First-principles data

We ran r²SCAN on YZnPb in P63mc and found that its volume of the conventional unit cell (6 atoms) is 141.2 Å³.
When Bi4Ni4Ti3 in I-42m is calculated with r²SCAN, the cell volume V (22 atoms) is 431.0 Å³.
When NaGe3P3 in Pmc2_1 is calculated with optB88-vdW, the volume of the conventional unit cell is 320.3 Å³ and the number of formula units Z is 2.
We ran revTPSS on Sc2O3 in R-3c and found that its volume of the conventional unit cell (hexagonal axes) is 357.2 Å³, its number of atoms in the cell is 30 and its volume per atom is 11.91 Å³.
We ran HISS on ZrTiSi4 in C2/m and found that its cell volume V is 179.6 Å³ and its number of atoms in the cell is 12.
When filled skutterudite Fe4CaSb12 is calculated with SevenNet-0 (machine-learned potential), the unit cell volume is 777.1 Å³, the number of atoms in the cell is 34 and the volume per atom is 22.86 Å³.
We ran r2SCAN+rVV10 on Ti2CsOTe2 in P4/mmm and found that its unit cell volume is 151.0 Å³ and its number of atoms in the cell is 6.
When chalcopyrite AlLiTe2 is calculated with PET-OMat-S (machine-learned potential), the unit cell volume (Z = 4) is 490.5 Å³ and the volume per atom is 30.66 Å³.
When SnSi7 in R-3m is calculated with GGA-PBEsol, the volume of the conventional unit cell (hexagonal axes) is 1025 Å³ and the number of atoms in the cell is 48.
We ran PBE+D3(BJ) on SnHfS2Se2 in Pm and found that its cell volume V is 143.4 Å³ and its number of atoms in the cell is 6.
When Nb5Ti14O4N17 in P-1 is calculated with r²SCAN, the volume of the unit cell is 406.0 Å³ and the number of atoms in the cell is 40.
We ran r²SCAN on marcasite-type OsP2 in Pnnm and found that its unit cell volume (6 atoms) is 88.75 Å³.
We ran optB86b-vdW on WVNb in I4mm and found that its conventional cell volume (Z = 2) is 93.67 Å³ and its volume per atom is 15.61 Å³.
When Zr2SnSrO6 in P4/mmm is calculated with MACE-MPA-0 (machine-learned potential), the unit-cell volume is 147.3 Å³ and the number of formula units Z is 1.
We ran GGA-PBEsol on InAlPd2Ta2 in P-4m2 and found that its unit cell volume is 111.9 Å³, its number of atoms in the cell is 6 and its volume per atom is 18.65 Å³.
When Ti2WSi5Ge in C2 is calculated with r²SCAN, the volume of the unit cell is 252.1 Å³, the number of atoms in the cell is 18 and the volume per atom is 14.01 Å³.